Simulation summary

gallium orthoniobate (GaNbO4) in C2/m, monoclinic, O_i defect
functional: r2SCAN with HSE06 band edges
number of unpaired electrons in the +2 charge state: 0.00
number of unpaired electrons in the +1 charge state: 1
number of unpaired electrons in the 0 charge state: 0.00
number of unpaired electrons in the -2 charge state: 0.00

Hf2ZrS6 in C2/m, monoclinic, evaluated at temperature T = 300 K
functional: r2SCAN+rVV10
lattice contribution to the thermal conductivity parallel to a: 6.5 W/(m K)
LTC along the b-axis: 12 W/(m K)
κL,c: 5.4 W/(m K)